TiAu2 [I4/mmm] by DFT-PBEsol -> cell volume V (Z = 2) 98.53 Å³, volume per atom 16.42 Å³
Th2Te2O14S2 [P21/c] by DFT (r2SCAN) -> unit cell volume (Z = 2) 584.4 Å³
AgCuY [C2/m] by r2SCAN+rVV10 -> cell volume V 232.1 Å³, number of formula units Z 4
Ti4BBi2 [I4/mcm] by DFT (r2SCAN) -> unit-cell volume 518.8 Å³, number of formula units Z 4
PbBeSc3 [Pm-3m] by DFT (r2SCAN) -> volume of the conventional unit cell (Z = 1) 112.0 Å³
fcc aluminum by EAM (force field) -> unit cell volume (4 atoms) 66.43 Å³
Al6As2PSb3 [Cm] by DFT (r2SCAN) -> volume of the unit cell (Z = 2) 615.1 Å³
Bi2Pd3Sr [C2/m] by r2SCAN+rVV10 -> volume of the conventional unit cell 537.8 Å³, number of formula units Z 4, volume per atom 22.41 Å³
Fe2SnGe [P4/nmm] by DFT (r2SCAN) -> volume of the conventional unit cell (80 atoms) 1374 Å³, volume per atom 17.17 Å³
Ni(OH)3·H2O [Pc] by DFT (r2SCAN) -> unit cell volume 130.4 Å³, number of atoms in the cell 20
carbon tetrafluoride phase II by r2SCAN+D4 -> unit-cell volume 251.3 Å³, number of formula units Z 4
Ti2ZrPb3O9 [Pmm2] by DFT-PBE -> conventional cell volume (15 atoms) 215.4 Å³, volume per atom 14.36 Å³